DFT results

At the r2SCAN with HSE06 band edges level, a phosphorus-on-indium antisite (P(In)) in CuPt-ordered In0.5Ga0.5P (growth conditions giving the lowest defect formation energy) (remark: further charges may be stable) shows a formation energy with Fermi level at valence band top (charge +2) of -0.11 eV, a formation energy with Fermi level at valence band top (charge +1) of 0.50 eV and a formation energy with Fermi level at valence band top (charge 0) of 1.48 eV. At the r2SCAN+rVV10 with HSE06 band edges level, interstitial Mg in 2H-WS2 [P63/mmc] (remark: further charges may be stable) shows a transition level above valence band (+2/+1) of 1.24 eV, a transition level below conduction band (+2/+1) of 0.34 eV, a transition level above valence band (+1/0) of 1.46 eV and a transition level below conduction band (+1/0) of 0.12 eV. According to r2SCAN+rVV10, C13H9ClCu2N4 [P-1] has a layer spacing in the crystal of 3.87 Å and a shortest contact between layers of 2.29 Å. According to r2SCAN+rVV10 with HSE06 band edges, a calcium interstitial (Ca(i)) in SrCa8As6 [R-3] (remark: further charges may be stable) has a transition level above valence band (+2/+1) of 1.81 eV, a transition level below conduction band (+2/+1) of 0.24 eV, a transition level above valence band (+1/0) of 1.99 eV and a transition level below conduction band (+1/0) of 0.06 eV.